First-principles data

Within r2SCAN, tetragonal Ca2NiPt3Ge4 (space group P-4m2) is found to have an energy above the hull (EAH) of 19 meV per atom, a crystal binding energy relative to isolated atoms of 4.89 eV per atom, an electronic DOS g(EF) of 0.46 per eV per atom, an unrenormalized Sommerfeld coefficient γ0 of 10.8 mJ/(mol K²), a mass density of 9.23 g cm⁻³ and a SOC-corrected formation energy of -0.744 eV per atom. Within r2SCAN, orthorhombic Ca2Pt4Ga3 (space group Cmce) is found to have an energy above the hull (EAH) of 6 meV per atom, a crystal binding energy relative to isolated atoms of 4.91 eV per atom, an electronic DOS g(EF) of 0.33 per eV per atom, an unrenormalized Sommerfeld coefficient γ0 of 7.02 mJ/(mol K²), a mass density of 11.06 g cm⁻³ and a SOC-corrected formation energy of -0.940 eV per atom. Within PBEsol+DMFT, orthorhombic HfNb2N (space group Cmc2_1) is found to have a Sommerfeld coefficient γ of 7.012 mJ/(mol K²). Within r2SCAN, double perovskite Ba2HoRuO6 is found to have an entropy of lattice vibrations at 50 K of 22 J/(mol K), an entropy of lattice vibrations at 100 K of 75 J/(mol K), an entropy of lattice vibrations at 200 K of 173 J/(mol K), an entropy of lattice vibrations at 298 K of 250 J/(mol K), an entropy of lattice vibrations at 600 K of 406 J/(mol K) and an entropy of lattice vibrations at 1000 K of 529 J/(mol K). Within r2SCAN+rVV10, monoclinic Co2TaTe6 (space group C2/m) is found to have an energy above the hull (EAH) of 44 meV per atom, a crystal binding energy relative to isolated atoms of 3.93 eV per atom, an electronic DOS g(EF) of 0.22 per eV per atom, an unrenormalized Sommerfeld coefficient γ0 of 4.59 mJ/(mol K²), a mass density of 7.79 g cm⁻³ and a SOC-corrected formation energy of -0.226 eV per atom. Within r2SCAN, tetragonal Ti3S (space group P4_2/n) is found to have an energy above the hull (EAH) of 5 meV per atom, a crystal binding energy relative to isolated atoms of 5.17 eV per atom, an electronic DOS g(EF) of 0.71 per eV per atom, an unrenormalized Sommerfeld coefficient γ0 of 6.72 mJ/(mol K²) and a mass density of 4.91 g cm⁻³. rhombohedral Ir2Cu3 (space group R-3m) was studied in r2SCAN, where its energy above the hull (EAH) equals 69 meV per atom, its crystal binding energy relative to isolated atoms equals 5.12 eV per atom, its electronic DOS g(EF) equals 0.71 per eV per atom, its unrenormalized Sommerfeld coefficient γ0 equals 8.45 mJ/(mol K²), its mass density equals 14.86 g cm⁻³ and its SOC-corrected formation energy equals 0.052 eV per atom. Within r2SCAN, trigonal Hf4In2BN (space group P-3m1) is found to have an energy above the hull (EAH) of 35 meV per atom, a crystal binding energy relative to isolated atoms of 5.98 eV per atom, an electronic DOS g(EF) of 0.34 per eV per atom, an unrenormalized Sommerfeld coefficient γ0 of 6.32 mJ/(mol K²), a mass density of 11.27 g cm⁻³ and a SOC-corrected formation energy of -0.828 eV per atom. Within r2SCAN, monoclinic La4Ag3Au (space group Pm) is found to have an energy above the hull (EAH) of 0.0 meV per atom, a crystal binding energy relative to isolated atoms of 3.90 eV per atom, an electronic DOS g(EF) of 0.65 per eV per atom, an unrenormalized Sommerfeld coefficient γ0 of 12.24 mJ/(mol K²), a mass density of 7.87 g cm⁻³ and a SOC-corrected formation energy of -0.437 eV per atom. tetragonal LaY4Al5 (space group P4/mmm) was studied in r2SCAN, where its energy above the hull (EAH) equals 49 meV per atom, its crystal binding energy relative to isolated atoms equals 4.26 eV per atom, its electronic DOS g(EF) equals 0.35 per eV per atom, its unrenormalized Sommerfeld coefficient γ0 equals 8.2 mJ/(mol K²) and its mass density equals 4.32 g cm⁻³. MgZn2-type SmRu2 was studied in r2SCAN, where its electronic DOS g(EF) equals 0.97 per eV per atom, its unrenormalized Sommerfeld coefficient γ0 equals 6.90 mJ/(mol K²), its mass density equals 10.78 g cm⁻³ and its net moment of the non-4f electrons equals 0.00 μB per formula unit. Within r2SCAN, orthorhombic HoRuB2 (space group Pnma) is found to have an energy above the hull (EAH) of 0.0 meV per atom, an electronic DOS g(EF) of 0.61 per eV per atom, an unrenormalized Sommerfeld coefficient γ0 of 5.80 mJ/(mol K²) and a mass density of 9.76 g cm⁻³.